DFT results

BaLaMg<sub>2</sub>Ru in P4/mmm, tetragonal / DFT (r2SCAN) / E above hull: 30 meV per atom / cohesive energy of the solid: 3.28 eV per atom / DOS at E<sub>F</sub>: 0.79 per eV per atom / unenhanced Sommerfeld coefficient γ: 9.30 mJ/(mol K²) / calculated density: 4.70 g/cc
La4NSe2S in P2/m / r2SCAN+rVV10 / E above hull: 37 meV per atom / cohesive energy of the solid: 5.90 eV per atom / DOS at E<sub>F</sub>: 0.44 per eV per atom / unenhanced Sommerfeld coefficient γ: 8.40 mJ/(mol K²) / calculated density: 6.34 g/cc
Sr<sub>4</sub>YTe<sub>5</sub> in I4/m, tetragonal / r2SCAN+rVV10 / E above hull: 40 meV per atom / cohesive energy of the solid: 4.37 eV per atom / DOS at E<sub>F</sub>: 0.30 per eV per atom / unenhanced Sommerfeld coefficient γ: 7.0 mJ/(mol K²) / calculated density: 5.13 g/cc / formation energy per atom including spin-orbit coupling: -1.899 eV per atom
Cu<sub>2</sub>PtNi in Pmmm, orthorhombic / DFT (PBEsol) / minimum optical phonon frequency ω<sub>min</sub> at the Γ point (imaginary modes negative): 103.5 cm-1 / directionally averaged linear coefficient of thermal expansion (CTE) at 300 K: 11.22 ppm/°C / Grüneisen γ(300 K): 2.097 / heat capacity C<sub>p</sub> at 300 K: 99.00 J/(mol K) / S(298.15 K): 134.24 J/(mol K)
NbMoInC in P-3m1 / PBEsol+DMFT / linear specific heat coefficient γ: 5.412 mJ/(mol K²)
Y<sub>7</sub>ScV<sub>8</sub>O<sub>32</sub> in I-4, tetragonal / r2SCAN, harmonic, at constant volume / harmonic heat capacity at 298 K by r2SCAN: 883 J/(mol K)
Sc<sub>6</sub>P<sub>5</sub> in C2/m, monoclinic / DFT (r2SCAN) / E above hull: 24 meV per atom / cohesive energy of the solid: 5.28 eV per atom / DOS at E<sub>F</sub>: 0.25 per eV per atom / unenhanced Sommerfeld coefficient γ: 6.6 mJ/(mol K²) / calculated density: 3.19 g/cc
Hf<sub>4</sub>AuC<sub>2</sub>Bi in P-6m2, hexagonal / DFT (r2SCAN) / E above hull: 72 meV per atom / cohesive energy of the solid: 6.51 eV per atom / DOS at E<sub>F</sub>: 0.56 per eV per atom / unenhanced Sommerfeld coefficient γ: 10.48 mJ/(mol K²) / calculated density: 13.79 g/cc / formation energy per atom including spin-orbit coupling: -0.710 eV per atom
CaLa<sub>2</sub>YS<sub>4</sub> in P2/m, monoclinic / DFT (r2SCAN) / E above hull: 30 meV per atom / cohesive energy of the solid: 5.61 eV per atom / DOS at E<sub>F</sub>: 0.43 per eV per atom / unenhanced Sommerfeld coefficient γ: 8.08 mJ/(mol K²) / calculated density: 4.69 g/cc
CaAg<sub>4</sub>MgO<sub>4</sub> in C222<sub>1</sub>, orthorhombic / a learned potential, harmonic, at constant volume, without any electrons' part, on a structure that the potential relaxed and DFT didn't / harmonic phonon heat capacity at 298 K calculated with a machine-learned potential: 209 J/(mol K)
CaPd<sub>2</sub>P<sub>4</sub> in I4/mmm, tetragonal / PBEsol+DMFT / linear specific heat coefficient γ: 1.232 mJ/(mol K²)
Ca<sub>2</sub>Pd<sub>4</sub>Al<sub>3</sub> in Cmce, orthorhombic / DFT (r2SCAN) / E above hull: 10 meV per atom / cohesive energy of the solid: 4.32 eV per atom / DOS at E<sub>F</sub>: 0.39 per eV per atom / unenhanced Sommerfeld coefficient γ: 8.28 mJ/(mol K²) / calculated density: 6.01 g/cc
NaPd<sub>2</sub>Ge<sub>2</sub> in I4/mmm, tetragonal / DFT (r2SCAN) / E above hull: 4 meV per atom / cohesive energy of the solid: 3.83 eV per atom / DOS at E<sub>F</sub>: 0.37 per eV per atom / unenhanced Sommerfeld coefficient γ: 4.35 mJ/(mol K²) / calculated density: 6.85 g/cc
MnNiPt<sub>3</sub> in Cmcm, orthorhombic / DFT (r2SCAN) / E above hull: 20 meV per atom / cohesive energy of the solid: 5.38 eV per atom / DOS at E<sub>F</sub>: 0.66 per eV per atom / unenhanced Sommerfeld coefficient γ: 7.80 mJ/(mol K²) / calculated density: 16.42 g/cc / formation energy per atom including spin-orbit coupling: -0.383 eV per atom
ScZrC in C2/m, monoclinic / DFT (r2SCAN) / E above hull: 50 meV per atom / cohesive energy of the solid: 6.42 eV per atom / DOS at E<sub>F</sub>: 0.64 per eV per atom / unenhanced Sommerfeld coefficient γ: 4.53 mJ/(mol K²) / calculated density: 4.71 g/cc
SrCuP in P-6m2, hexagonal / PET-OMAD-S (machine-learned potential) / S(298.15 K): 99.18 J/(mol K)
Y3Zn9In2 in Immm / DFT (r2SCAN) / E above hull: 42 meV per atom / cohesive energy of the solid: 2.56 eV per atom / DOS at E<sub>F</sub>: 0.37 per eV per atom / unenhanced Sommerfeld coefficient γ: 12.0 mJ/(mol K²) / calculated density: 6.84 g/cc
chalcopyrite CuAlSe<sub>2</sub> / first-order quasi-harmonic phonons in HSE06 (with r2SCAN's k-mesh correction) / α<sub>L</sub> (directional avg., 300 K, HSE06): 9.3 ppm/°C / average linear CTE (300–1000 K, HSE06): 10.0 ppm/°C / thermodynamic Grüneisen parameter at 300 K calculated with the HSE06 hybrid functional: 1.06 / HSE06 thermal pressure coefficient at 300 K: 1.82 MPa/K / HSE06 bulk modulus (Reuss average) at 300 K: 63.6 GPa / isobaric molar heat capacity at 300 K using the HSE06 hybrid functional: 92.8 J/(mol K); vs experiment: bulk modulus 84 GPa (chalcopyrite)
WC-type ZrS / PET-MAD, by thermodynamic integration / m.p. (universal ML force field): 2334 K / heat of fusion by a universal potential: 95.2 kJ/mol / volume change on fusion calculated with a universal interatomic potential: 15.9 %; vs experiment: ZrS (phase not stated): melting point 2100 °C
Hf6In2Al in P-62m / DFT (r2SCAN) / E above hull: 50 meV per atom / cohesive energy of the solid: 5.39 eV per atom / DOS at E<sub>F</sub>: 0.57 per eV per atom / unenhanced Sommerfeld coefficient γ: 12.15 mJ/(mol K²) / calculated density: 11.4 g/cc / formation energy per atom including spin-orbit coupling: -0.222 eV per atom
NiMn<sub>4</sub>O<sub>8</sub> in C2/m, monoclinic / r2SCAN+U / heat capacity at constant volume (50 K): 22 J/(mol K) / heat capacity at constant volume (100 K): 70 J/(mol K) / heat capacity at constant volume (200 K): 172 J/(mol K) / heat capacity at constant volume (298 K): 234 J/(mol K) / heat capacity at constant volume (600 K): 296 J/(mol K) / heat capacity at constant volume (1000 K): 313 J/(mol K)
LaCu2Al in P63/mmc / DFT (r2SCAN) / E above hull: 8 meV per atom / cohesive energy of the solid: 4.17 eV per atom / DOS at E<sub>F</sub>: 0.70 per eV per atom / unenhanced Sommerfeld coefficient γ: 6.64 mJ/(mol K²) / calculated density: 6.12 g/cc
PdSe in R-3m / PBEsol+DMFT / linear specific heat coefficient γ: 2.574 mJ/(mol K²)
Fe<sub>2</sub>Ir<sub>3</sub>Zn in P4/mmm, tetragonal / PBEsol+DMFT / linear specific heat coefficient γ: 41.712 mJ/(mol K²)